Simulation summary

ReMoCsO7 (R3) | DFT-r2SCAN | cell volume V (hexagonal axes, 30 atoms): 588.3 Å³